indium monoantimonide-I by GGA-PBEsol → unit cell volume (8 atoms) 277.5 Å³